{"compound": "RhIr2S4", "space_group": "C2/m", "method": "r²SCAN+rVV10", "B_0 [GPa]": 180}
{"compound": "ordered Sr0.75Ca0.25S", "space_group": "P4/mmm", "method": "PBEsol", "B_0 [GPa]": 55}
{"compound": "Nb3Ag", "space_group": "Fm-3m", "method": "r2SCAN", "B_0 [GPa]": 170}
{"compound": "Co3Cu4", "space_group": "I4/mmm", "method": "r2SCAN", "B_0 [GPa]": 180}
{"compound": "Cs2Ca2H2Cl3F", "space_group": "Fmmm", "method": "HSE06", "B_0 [GPa]": 28}
{"compound": "WCrRh6", "space_group": "P-6m2", "method": "r2SCAN", "B_0 [GPa]": 273}
{"compound": "RbPaO3", "space_group": "Pm-3m", "method": "r2SCAN", "B_0 [GPa]": 143}
{"compound": "CrNi8", "space_group": "I4/mmm", "method": "r2SCAN", "B_0 [GPa]": 198}